formula  symmetry  functional  remark  result
Ag₃Ge₃Sc₂  P4/mmm  r2SCAN meta-GGA  -  unit-cell volume 144.5 Å³; number of atoms in the cell 8
LaMgO₆SrTa  P2₁  r2SCAN meta-GGA  -  unit-cell volume (Z = 2) 254.0 Å³
ordered Ba₀.₅Sr₀.₂₅Ca₀.₂₅Se₀.₇₅S₀.₂₅  Pm  r2SCAN meta-GGA  -  unit-cell volume (8 atoms) 252.8 Å³
CoPd2NiGe4  Pm  MACE-MPA-0 (machine-learned potential)  -  unit-cell volume (8 atoms) 119.3 Å³
STeTi  C2/m  r2SCAN+rVV10  -  unit-cell volume (12 atoms) 294.0 Å³
B₂CoFe  Amm2  DFT (PBEsol)  -  unit-cell volume 61.04 Å³; number of atoms in the cell 8
O₃PbSb  Fm3̄m  MACE-MPA-0 (machine-learned potential)  doubtful  unit-cell volume (Z = 8) 604.3 Å³
Fe₆Ge₃LuSi₃  P6̄m2  DFT (PBEsol)  -  unit-cell volume (13 atoms) 164.7 Å³
Bi₅Ce₂Rh₃  Cmc2₁  r2SCAN meta-GGA  -  unit-cell volume (40 atoms) 976.4 Å³
B₂O₃  R3̄c  rev-vdW-DF2  -  unit-cell volume (hexagonal axes) 299.3 Å³; number of formula units Z 6; volume per atom 9.975 Å³
ScAlGa2Nb4O16  P1  r2SCAN meta-GGA  -  unit-cell volume 258.0 Å³; number of formula units Z 1
Mg3P2O8  Cmce  DFT (PBEsol)  -  unit-cell volume (52 atoms) 513.1 Å³; volume per atom 9.867 Å³
AuBaMg₂Si  I4mm  MS2  -  unit-cell volume 242.9 Å³; number of atoms in the cell 10; volume per atom 24.29 Å³
alpha-PbO2-type GeO₂  Pbcn  HSE06 hybrid DFT  -  unit-cell volume 109.0 Å³; number of atoms in the cell 12
two-layer pseudowollastonite (CaSiO3)  C2/c  r2SCAN meta-GGA  -  unit-cell volume 792.0 Å³; number of formula units Z 12
IrLa₃  Pnma  MACE-MPA-0 (machine-learned potential)  -  unit-cell volume 505.4 Å³; number of atoms in the cell 16
FeNaO₂  Pna2₁  r2SCAN+U  -  unit-cell volume (16 atoms) 217.4 Å³
ordered W₀.₂₅Mo₀.₇₅N  P2/m  PET-MAD-S 1.6 (machine-learned potential)  doubtful: the cells may differ in a second way, such as a distortion that only some of them made, so their differences needn't come from the stated change  unit-cell volume 79.87 Å³; number of atoms in the cell 8
Nb₂NiRuSn₂  I4̄2d  r2SCAN meta-GGA  -  unit-cell volume 449.3 Å³; number of atoms in the cell 24
NiO₆SnTa  P4₂nm  r2SCAN+U  -  unit-cell volume (Z = 2) 201.4 Å³; volume per atom 11.19 Å³
LiO₆TaTe  R3  r2SCAN meta-GGA  -  unit-cell volume (hexagonal axes, 27 atoms) 305.4 Å³
AsAuBa₂  Fm3̄m  HSE06 hybrid DFT  -  unit-cell volume (16 atoms) 510.2 Å³; volume per atom 31.88 Å³
KLi₂TaTe₄  I4̄2m  HSE06+D3  -  unit-cell volume (16 atoms) 494.9 Å³; volume per atom 30.93 Å³
EuVO2S  P4/mmm  DFT (PBEsol)  -  unit-cell volume (Z = 1) 68.95 Å³